Calculated properties

Task: estimate the BEEF-vdW result for BaFeO3 (space group Pm-3m, no. 221).
Answer: unit-cell volume 62.83 Å³, number of formula units Z 1 and volume per atom 12.57 Å³